First-principles data

* Pd1 Sn3 (Cmce, orthorhombic): DFT (r2SCAN) CIE L* 87, a* value -1, b* 0.00, chroma in the CIE L*a*b* colour space 1
* P1 Rh1 Ti1 (Pnma, orthorhombic): DFT (r2SCAN) CIE L* 78, a* value -1, b* 1, chroma in the CIE L*a*b* colour space 1
* SrRuSi3 (I4mm): DFT (r2SCAN) CIE L* 80, a* value 5, b* 9, chroma in the CIE L*a*b* colour space 10
* Sc4PS3 (Cmmm): DFT (r2SCAN) CIE L* 52, a* value 34, b* 8, chroma in the CIE L*a*b* colour space 35
* Mg8AgAu2 (C2/m): DFT (r2SCAN) CIE L* 93, a* value 0.00, b* 1, chroma in the CIE L*a*b* colour space 1
* Co1 Dy2 Ga8 (P4/mmm, tetragonal): DFT (r2SCAN) CIE L* 83, a* value 1, b* 1, chroma in the CIE L*a*b* colour space 2
* Ba2 Ga3 Pd1 (Fmmm, orthorhombic): DFT (r2SCAN) CIE L* 83, a* value -5, b* 23, chroma in the CIE L*a*b* colour space 24
* Ba6 F1 S5 (C2/m, monoclinic): r2SCAN+rVV10 CIE L* 36, a* value -2, b* -10, chroma in the CIE L*a*b* colour space 10